{"compound": "C2 Cr1 Y1", "space_group": "P6_3/mmc, No. 194", "method": "r2SCAN meta-GGA", "unit-cell volume (8 atoms) [Å³]": 96.00, "volume per atom [Å³]": 12.00}
{"compound": "Ag2 Ba1 S1 Si1 Te3", "space_group": "Cm, No. 8", "method": "MACE-MPA-0 (machine-learned potential)", "cell volume (16 atoms) [Å³]": 495.1}
{"compound": "Pd4NiAl5", "space_group": "P4/mmm", "method": "r2SCAN meta-GGA", "unit cell volume [Å³]": 137.2, "number of atoms in the cell": 10}
{"compound": "Cr1 N4 Si2", "space_group": "P6_3/mmc, No. 194", "method": "r2SCAN meta-GGA", "cell volume (14 atoms) [Å³]": 139.0}
{"compound": "Cd3 Se1 Te2", "space_group": "Imm2, No. 44", "method": "GGA-PBEsol", "volume of the unit cell [Å³]": 385.4, "number of formula units Z": 2}
{"compound": "C1 V4", "space_group": "Pm-3m, No. 221", "method": "GGA-PBE", "unit cell volume [Å³]": 62.88, "number of formula units Z": 1, "volume per atom [Å³]": 12.58}
{"compound": "N6 Ti5", "space_group": "Cmc2_1, No. 36", "method": "r2SCAN meta-GGA", "cell volume (44 atoms) [Å³]": 451.0, "volume per atom [Å³]": 10.25}
{"compound": "BaSr2SnO", "space_group": "P4/mmm", "method": "LAK", "unit cell volume (Z = 1) [Å³]": 151.1}
{"compound": "MnTe2", "space_group": "P-3m1", "method": "r2SCAN meta-GGA", "conventional cell volume (3 atoms) [Å³]": 81.93}
{"compound": "La4 O1 Sc2", "space_group": "I4/mmm, No. 139", "method": "r2SCAN+D3(BJ)-ATM", "volume of the unit cell (14 atoms) [Å³]": 424.7}
{"compound": "NaCrSi2O6", "space_group": "C2/c", "method": "r2SCAN+U", "unit cell volume [Å³]": 420.4, "number of formula units Z": 4}
{"compound": "Cd1 Mg1 S2", "space_group": "Amm2, No. 38", "method": "GGA-PBEsol", "conventional cell volume (16 atoms) [Å³]": 397.3, "volume per atom [Å³]": 24.83}
{"compound": "F3 Li1 Na2", "space_group": "C2/m, No. 12", "method": "r2SCAN meta-GGA", "cell volume [Å³]": 258.5, "number of formula units Z": 4}
{"compound": "Ag1 F6 Rb2 Y1", "space_group": "I4/m, No. 87", "method": "r2SCAN meta-GGA", "cell volume V (Z = 2) [Å³]": 369.0}
{"compound": "ZnO", "space_group": "P63mc", "method": "r2SCAN meta-GGA", "unit cell volume [Å³]": 94.80, "number of formula units Z": 4, "volume per atom [Å³]": 11.85}
{"compound": "Cs4F2ICl", "space_group": "P4/m", "method": "GGA-PBEsol", "volume of the unit cell (Z = 1) [Å³]": 279.5}
{"compound": "Br1 Fe1 I1", "space_group": "R3m, No. 160", "method": "rev-vdW-DF2", "unit cell volume (hexagonal axes) [Å³]": 244.5, "number of atoms in the cell": 9}
{"compound": "Pt3 Si2 Sn1 Ti3", "space_group": "Imm2, No. 44", "method": "r2SCAN meta-GGA", "unit cell volume (Z = 2) [Å³]": 320.2}
{"compound": "Nb4 O10 Ta9", "space_group": "P4/mmm, No. 123", "method": "r2SCAN meta-GGA", "volume of the unit cell [Å³]": 300.8, "number of atoms in the cell": 23}
{"compound": "Al1 In2 N5 Sc2", "space_group": "R3m, No. 160", "method": "PET-OMat-S (machine-learned potential)", "volume of the conventional unit cell (hexagonal axes) [Å³]": 345.5, "number of formula units Z": 3, "volume per atom [Å³]": 11.52}
{"compound": "Cu2 Mg1 Sn1", "space_group": "Fm-3m, No. 225", "method": "mBEEF", "cell volume (Z = 4) [Å³]": 250.9, "volume per atom [Å³]": 15.68}
{"compound": "Pb1 Pd2", "space_group": "P6_3/mmc, No. 194", "method": "SCAN+rVV10", "unit cell volume [Å³]": 105.5, "number of formula units Z": 2}
{"compound": "La1 Pd2 Si1", "space_group": "R-3m, No. 166", "method": "SevenNet-0 (machine-learned potential)", "volume of the conventional unit cell (hexagonal axes) [Å³]": 246.1, "number of formula units Z": 3}
{"compound": "Ga1 In1 Se1 Te1", "space_group": "P3m1, No. 156", "method": "SevenNet-0+D3(BJ) (machine-learned potential)", "unit-cell volume [Å³]": 237.0, "number of atoms in the cell": 8}